{"formula": "VWIr₆", "sg": "P6̄m2", "xc": "DFT-r2SCAN", "partial DOS of V 3d states at E_F per eV and V atom": 0.69, "partial DOS of W 5d states at E_F per eV and W atom": 0.39, "partial DOS of Ir 5d states at E_F per eV and Ir atom": 0.42}
{"formula": "Sr₂MgIr₂", "sg": "Immm", "xc": "DFT-r2SCAN", "partial DOS of Sr 4d states at E_F per eV and Sr atom": 0.26, "partial DOS of Ir 5d states at E_F per eV and Ir atom": 0.74}